Computed values

MS-PBEl predicts that Sc3Li2Zn in P4/mmm has a unit-cell volume (Z = 1) of 123.6 Å³. PET-OMat-S (machine-learned potential) gives ScAgHfS4 in Imma a conventional cell volume of 619.0 Å³ and a number of formula units Z of 4.